First-principles data

- Na2ZnSnSeS3 (Cm): DFT-r2SCAN cell volume V (16 atoms) 410.4 Å³, volume per atom 25.65 Å³
- Sr2PtGe (Amm2, orthorhombic): DFT-r2SCAN unit cell volume (8 atoms) 228.7 Å³, volume per atom 28.59 Å³
- copper metasilicate (CuSiO3) (Pmma, orthorhombic): r2SCAN+U+rVV10 cell volume 251.0 Å³, number of formula units Z 4
- CsAgC2 (P4/mmm, tetragonal): DFT (LDA) unit cell volume (Z = 1) 110.8 Å³
- Ta7Co (Im-3m, cubic): PET-OMat-S (machine-learned potential) volume of the unit cell (16 atoms) 276.7 Å³
- KLiPtCl6 (P312, trigonal): r2SCAN+rVV10 conventional cell volume (9 atoms) 233.5 Å³, volume per atom 25.95 Å³
- Hf2AgGa (Fm-3m, cubic): rMS-RPBEl volume of the unit cell 299.8 Å³, number of formula units Z 4
- Y2NbVO8 (I-4m2, tetragonal): PET-OMAD-S (machine-learned potential) unit cell volume 330.1 Å³, number of formula units Z 2
- PbZrO3 (Amm2): DFT-PBE cell volume (Z = 2) 151.3 Å³
- La2Ni3Ir (R-3m, rhombohedral): DFT-r2SCAN conventional cell volume (hexagonal axes, 18 atoms) 304.6 Å³, volume per atom 16.92 Å³
- Heusler Co2TaGa: DFT-r2SCAN unit cell volume 206.6 Å³, number of formula units Z 4
- SrTaSbO6 (F-43m, cubic): DFT-PBE unit-cell volume 499.5 Å³, number of atoms in the cell 36
- BaBiBS4 (C2/m): r2SCAN+rVV10 volume of the unit cell 690.8 Å³, number of formula units Z 4, volume per atom 24.67 Å³
- LiCuIn2Te2Se2 (Fmm2, orthorhombic): DFT-r2SCAN volume of the unit cell (Z = 4) 906.6 Å³, volume per atom 28.33 Å³
- Y5Te3 (P63/mcm): r2SCAN+rVV10 unit cell volume 430.4 Å³, number of formula units Z 2
- Ti2RuCu (P4/mmm): DFT-r2SCAN unit-cell volume 57.28 Å³, number of formula units Z 1